Calculated properties

* a-Al2O3, interstitial Ag atom: HSE06 hybrid DFT (remark: this method failed its lab check; a learned potential made the glass) σ[ε(+2/+1)] over sites, level referenced to the VBM 0.12 eV, σ[ε(+1/0)] over sites, level referenced to the VBM 0.43 eV, σ[ε(0/-1)] over sites, level referenced to the VBM 0.22 eV, σ[ε(+1/-1)] over sites, level referenced to the VBM 0.28 eV
* cubic Rb2Te(111) covered by tetragonal Pa(101): r2SCAN+rVV10 shortest film–substrate distance 3.35 Å, interface dipole barrier 2.67 eV
* Mn2CaCl6 in C2/m, monoclinic: r2SCAN+U+rVV10 energy above hull (E_hull) 20 meV per atom, theoretical density 2.76 g/cm³
* IrSrGe2 in Cmcm, orthorhombic: r2SCAN meta-GGA modulus of rigidity (G) 32.6 GPa, Young's modulus 87.4 GPa, lateral contraction ratio ν 0.34, theoretical density 8.29 g/cm³, bulk modulus (K) 90.3 GPa, A_U 0.42
* Pb3Sb8 in R-3m, wavelength: 633, thickness: 10: r2SCAN, for the best-conducting or the mean polarisation (remark: above a zero of ε1 at 0.14 eV that is too damped to count) energy of the first plasmon for the polarisation of highest conductivity or averaged over polarisations 14.73 eV
* ZrV2Se4 in Cm, at 300 K: r2SCAN meta-GGA Λ_median of heat-carrying phonons 42 nm, median phonon group velocity (heat-carrying modes) 2.4 km/s, median phonon lifetime (heat-carrying modes) 15 ps
* NiIrAu in P4/nmm, 193Ir Mössbauer spectrum: r2SCAN meta-GGA iridium isomer shift referenced to metallic iridium 0.29 mm/s
* InPd4Mn2Sb in R-3m, rhombohedral: r2SCAN meta-GGA modulus of rigidity (G) 29.2 GPa, Young's modulus 81.6 GPa, lateral contraction ratio ν 0.40, theoretical density 9.78 g/cm³, bulk modulus (K) 135 GPa, A_U 8.7
* Gd2Si4CN6 in P21/c, monoclinic: r2SCAN meta-GGA DOS effective mass m_d* of the conduction band 7.8 m₀, effective density of states in the conduction band at 300 K 5.5e+20 cm^-3, separation between the lowest conduction band and the next one of the same spin 0.00 eV, valence-band hole effective mass 2.8 m₀, hole DOS mass m_dh 4.2 m₀, valence-band effective DOS at 300 K 2.2e+20 cm^-3
* InLiTeSe in Cc, monoclinic: r2SCAN+rVV10 average electron effective mass 0.26 m₀
* Sn3NbTi12 in Pmmm, orthorhombic: r2SCAN meta-GGA worst-axis ρ_0λ 31.6 ×10⁻¹⁶ Ω m², spin polarization of the current 22 %
* ordered BaRhGe0.5Si0.5 in P4mm, tetragonal: r2SCAN+rVV10 germanium electric field gradient (EFG) asymmetry parameter 0.00, silicon electric field gradient (EFG) asymmetry parameter 0.00
* GaPtTiLi in P42/mmc, tetragonal: LDA (VWN) density of states N(E) averaged over approximately E_F ± 0.4 eV 0.542 states/eV per atom
* AlTe in Fm-3m, cubic, uniaxial strain ε = +1.5% along [001]: vdW-DF-C09 volume 25.4 Å³ per atom
* MoOF4 in P21/c: r2SCAN+rVV10 hole effective mass along the b axis 22 m₀, [10−1] hole mass 28 m₀
* K3ErCl6 in P21/c: r2SCAN+rVV10 avg. Bader charge (K) 0.87 e, avg. Bader charge (Er) 2.12 e, avg. Bader charge (Cl) -0.79 e
* ferrielectric InCuP2S6: r2SCAN+rVV10 energy above hull (E_hull) 1 meV per atom, energy of cohesion 3.69 eV per atom, theoretical density 3.41 g/cm³
* cubic SrTiO3 in Pm-3m, W substituting for Ti, 1 in 8: DD-r2SCANH (remark: doubtful) net spin magnetisation per cell 0.500 Bohr magnetons, maximum local spin moment 0.138 Bohr magnetons
* Y2Ru in I4/mmm: r2SCAN+rVV10 E_f -0.31 eV per atom
* CdMg2O3 in P4/nmm, tetragonal, fixed Mg2ZnO3 cell: r2SCAN meta-GGA avg. NN distance r_NN 2.010 Å, average distance from the Cd site to its 6 nearest neighbors 2.199 Å
* AuCu2Ir6Ta3 in Immm, orthorhombic: MACE-MPA-0 (machine-learned potential) E_f -0.40 eV per atom
* Nb2Na4SbAsO12 in C2, monoclinic: r2SCAN meta-GGA E_f -2.14 eV per atom
* Pd6Sr2Ge in C2/m, monoclinic: r2SCAN meta-GGA absolute value of eQV_zz/h at the germanium nucleus 40.5 MHz, maximum germanium nuclear quadrupole resonance (NQR) frequency 6.72 MHz
* WMg3N4 in Pmn21, orthorhombic, evaluated at temperature T = 300 K: r2SCAN meta-GGA phonon frequency at 50% of cumulative κ_lat (grain size 100 nm) 107 cm-1, phonon frequency at 90% of cumulative κ_lat (grain size 100 nm) 276 cm-1
* BeSi3As2 in P-4m2, (103) surface: r2SCAN meta-GGA (remark: may be polar) surface formation energy 1.37 J/m^2
* Al3MnTiHf2 in P6mm, hexagonal, uniaxial strain ε = -1% along [11-20]: DFT (PBEsol) magnetic moment per atom 0.16 μB/atom
* CaIrZn in Imma: r2SCAN meta-GGA volume 17.8 Å³ per atom
* AgPd2Mg in Fm-3m, cubic: r2SCAN meta-GGA cell parameter a 6.329 Å, theoretical density 9.040 g/cm³, avg. NN distance r_NN 2.740 Å
* AuPt2Sc3(001) slab in P4/mmm, tetragonal, outermost layer Au, subsurface Sc: r2SCAN meta-GGA E_vac − E_F 4.52 eV
* Zn4Pd15Sb in P4/mmm, tetragonal: r2SCAN meta-GGA volume 14.9 Å³ per atom
* RhHoGe2 in Immm, orthorhombic: r2SCAN meta-GGA elastic constant C11 202 GPa, elastic constant C12 58.1 GPa, elastic constant C13 104 GPa, elastic constant C22 253 GPa, elastic constant C23 83.1 GPa, elastic constant C33 183 GPa
* Pt6Ni5 in P1, triclinic: r2SCAN meta-GGA electronic density of states at the Fermi level N(E_F) 0.79 per eV per atom